DFT results

Calculations on Y2Sc2BiSb (space group No. 107) with r2SCAN+rVV10 yield a site moments (Sc) of 0.64 μB, a site moments (Bi) of -0.03 μB and a site moments (Sb) of -0.04 μB. Calculations on a (100) slab of SrCu2Si2 (space group No. 139) (8.3 Å film) with SOGGA yield a calculated band gap of 0.00 eV. Calculations on Fr2BaSrF6 (space group No. 225) (+2% biaxial strain in the (111) plane, other dimensions held) with r²SCAN yield an energy relative to the unstrained cell of 5.005 meV/atom and a mean in-plane stress, positive in tension of 1.606 GPa. Calculations on glassy 58.5HfO2·39WO3·2.6La2O3 with r2SCAN+rVV10 (remark: a learned potential made the glass) yield a density of 7.52 g/cm³. Calculations on SbO(SO4) (space group P-1) with HSE06 yield a calculated least direct gap of 3.19 eV, a calculated band gap with spin-orbit coupling of 3.08 eV and a calculated least direct gap with spin-orbit coupling of 3.18 eV. With r2SCAN+DMFT at 600 K with no U on the anions and a fixed double counting, paramagnetic, from the conductivity under 0.5 eV, we obtain for FeCoP2 (space group No. 14) a plasma energy of the conductivity under 0.5 eV by DMFT of 1.98 eV. Calculations on Rb2RaU2O7 (space group No. 139) with r2SCAN+U yield an electrons per atom (filled shells, Rb 4p) of 5.9, a band centre from the valence band top (filled shells, Rb 4p) of -10.50 eV, an electrons per atom (filled shells, U 6d) of 1.7, a band centre from the valence band top (filled shells, U 6d) of -3.77 eV, an electrons per atom (filled shells, U 5f) of 2.6 and a band centre from the valence band top (filled shells, U 5f) of -1.52 eV. With HSE06, we obtain for Si on Al's site in CuAlCl4 (space group P-42c) a transition level above valence band (+1/-1) of 2.27 eV and a transition level below conduction band (+1/-1) of 2.22 eV.